DFT results

DFT (r2SCAN) run on ThPd5Cd2 (Pbam, No. 55) finished: formation energy = -0.55 eV per atom
DFT (r2SCAN) run on SrCa2Zn2In2 (R-3m, No. 166) finished: states at the Fermi level per eV per atom of its element (Sr 4d) = 0.35, states at the Fermi level per eV per atom of its element (Ca 3d) = 0.43, states at the Fermi level per eV per atom of its element (Zn 3d) = 0.006, states at the Fermi level per eV per atom of its element (In 5s) = 0.007, states at the Fermi level per eV per atom of its element (In 5p) = 0.35
hybrid DFT (HSE06) run on Rb2PbTh2Te6 (C2/m) finished: theoretical band gap = 2.47 eV
DFT (r2SCAN) run on Pd5ZnSe (P4/mmm), (001) surface, ending in half a plane of Se over 2 Pd finished: outer atoms move out from slab middle (Se) = -0.23 Å
DFT (r2SCAN) run on SrRu2O6 (P-31m, No. 162) finished: energy above hull = 0.0 meV/atom, cohesive energy = 5.16 eV/atom, density = 5.17 g/cm³
DFT (r2SCAN) run on Sc3HfCo8 (R3m, No. 160) finished: elastic constant (C11) = 214 GPa, elastic constant (C12) = 123 GPa, elastic constant (C13) = 98.8 GPa, elastic constant (C33) = 218 GPa, elastic constant (C44) = 24.5 GPa, elastic constant (C14) = -20.6 GPa
DFT (r2SCAN) run on Ca3Cu4Ge4 (Immm, No. 71) finished: formation energy = -0.43 eV per atom
r2SCAN+rVV10 and r2SCAN run on H14SiC4N2F6 (P-1, No. 2) finished: electron Frohlich coupling = 4.97, electron polaron binding = 249 meV, mean longitudinal polar phonon = 46 meV
DFT (r2SCAN) run on V7As4 (C2/m) finished: electrons per atom (filled shells, V 3d) = 4.1, band centre from the Fermi level (filled shells, V 3d) = -2.20 eV, electrons per atom (filled shells, As 4s) = 1.5, band centre from the Fermi level (filled shells, As 4s) = -12.64 eV, electrons per atom (filled shells, As 4p) = 3.8, band centre from the Fermi level (filled shells, As 4p) = -4.88 eV
r2SCAN+rVV10 run on Ge5As2Te8 (C2/m) finished: mean Bader basin volume (Ge) = 19.6 Å³, mean Bader basin volume (As) = 21.5 Å³, mean Bader basin volume (Te) = 32.6 Å³
hybrid DFT (HSE06) run on MgPb3S2Se2 (Pmm2, No. 25), neutral Se-site vacancy (site 1 of 2), 32-atom cell, from the pure elements (remark: doubtful: it includes the strain energy of another functional's geometry) finished: formation energy = 2.36 eV
r2SCAN+D3(BJ) run on SeO2 (P42/mbc, No. 135), -3% biaxial strain in the (001) plane finished: energy relative to the unstrained cell = 5.768 meV/atom, mean in-plane stress, positive in tension = -2.322 GPa